We ran MACE-MPA-0 (machine-learned potential) on HfO6SnSr2 (space group #225) and found that its unit cell volume (40 atoms) is 557.9 Å³ and its volume per atom is 13.95 Å³.
We ran PET-OMat-S (machine-learned potential) on Cs2K2SeTe (space group #74) and found that its unit cell volume is 1088 Å³ and its number of formula units Z is 4.
We ran DFT-PBE on calcium iodide (CaI2) (space group #164) and found that its unit cell volume (3 atoms) is 140.7 Å³.
When Cd2Te3Zn (space group #44) is calculated with DFT-r2SCAN, the unit cell volume (12 atoms) is 391.1 Å³.
We ran PBEsol+U+SOC on O4PbZn2 (space group #227) and found that its unit cell volume is 681.0 Å³ and its number of formula units Z is 8.
When GeMn2O6Zn (space group #146) is calculated with DFT-r2SCAN, the unit cell volume (hexagonal axes, 30 atoms) is 301.1 Å³.
We ran DFT-r2SCAN on Mg2Pb3 (space group R-3m) and found that its unit cell volume (hexagonal axes, 15 atoms) is 410.5 Å³ and its volume per atom is 27.36 Å³.
We ran DFT-HSE06 on Nb4NiZr4 (space group #139) and found that its unit cell volume (18 atoms) is 345.4 Å³ and its volume per atom is 19.19 Å³.
When Al2Li2S3Se (space group #5) is calculated with DFT-PBEsol, the unit cell volume is 328.2 Å³ and the number of formula units Z is 2.
When Ag3Ba2LaO6 (space group #123) is calculated with SevenNet-l3i5 (machine-learned potential), the unit cell volume (Z = 1) is 219.2 Å³ and the volume per atom is 18.27 Å³.
When As2BaNi2O8 (space group #148) is calculated with r2SCAN+U, the unit cell volume (hexagonal axes) is 504.7 Å³ and the number of formula units Z is 3.
When Ba2Sb (space group #139) is calculated with DFT-r2SCAN, the unit cell volume (Z = 4) is 523.9 Å³.
We ran DFT-r2SCAN on CoGe3Pt4Y2 (space group #115) and found that its unit cell volume is 180.9 Å³ and its number of formula units Z is 1.
When Pd6SiTe2 (space group #189) is calculated with DFT-PBEsol, the unit cell volume is 150.0 Å³, the number of formula units Z is 1 and the volume per atom is 16.67 Å³.
When BaHTeI (space group P63mc) is calculated with LAK, the unit cell volume is 317.3 Å³, the number of formula units Z is 2 and the volume per atom is 39.67 Å³.
When Ca2BiTaO6 (space group C2/m) is calculated with MACE-MPA-0 (machine-learned potential), the unit cell volume (20 atoms) is 287.4 Å³.
When GeRe4Rh3 (space group #187) is calculated with DFT-r2SCAN, the unit cell volume is 114.0 Å³ and the number of atoms in the cell is 8.
When CoIr12Mn3 (space group #123) is calculated with DFT-r2SCAN, the unit cell volume is 221.3 Å³, the number of formula units Z is 1 and the volume per atom is 13.83 Å³.
We ran DFT-r2SCAN on B2BeC2 (space group #58) and found that its unit cell volume is 75.59 Å³ and its number of formula units Z is 2.
When barium sulfate (BaSO4) (space group #141) is calculated with DFT (LDA), the unit cell volume (24 atoms) is 369.8 Å³ and the volume per atom is 15.41 Å³.
We ran r2SCAN+rVV10 on Au4F5Li (space group #79) and found that its unit cell volume (Z = 2) is 257.4 Å³.
We ran DFT-PBEsol on Cd3PbS3Te (space group #156) and found that its unit cell volume (Z = 1) is 233.8 Å³.
When C5GeSi2 (space group #8) is calculated with DFT-PBE, the unit cell volume (16 atoms) is 153.9 Å³.
When Gd3O6Y (space group #148) is calculated with DFT-r2SCAN, the unit cell volume (hexagonal axes, Z = 6) is 934.8 Å³ and the volume per atom is 15.58 Å³.
We ran DFT-r2SCAN on NiO3Ti (space group #161) (remark: not the ground state) and found that its unit cell volume (hexagonal axes) is 300.4 Å³, its number of formula units Z is 6 and its volume per atom is 10.01 Å³.
When Bi3InTe3 (space group #160) is calculated with PBE+D3(BJ), the unit cell volume (hexagonal axes, 21 atoms) is 674.8 Å³ and the volume per atom is 32.13 Å³.
When LiMoNbO6 (space group #113) is calculated with DFT-r2SCAN, the unit cell volume (Z = 2) is 202.0 Å³.
We ran r2SCAN+rVV10 on Bi30In32OSn2 (space group #6) and found that its unit cell volume is 1955 Å³ and its number of formula units Z is 1.
When zinc-blende GaN (space group F-43m) is calculated with r2SCAN+rVV10, the unit cell volume is 90.40 Å³, the number of formula units Z is 4 and the volume per atom is 11.30 Å³.
We ran DFT-HSE06 on BaMgO6SrTe (space group #216) and found that its unit cell volume is 516.8 Å³ and its number of atoms in the cell is 40.
We ran r2SCAN+SOC on Ag4AlCa5 (space group #123) and found that its unit cell volume is 251.4 Å³, its number of atoms in the cell is 10 and its volume per atom is 25.14 Å³.
We ran DFT-PBE on Al2GaN4Sc (space group #8) and found that its unit cell volume is 190.4 Å³ and its number of formula units Z is 2.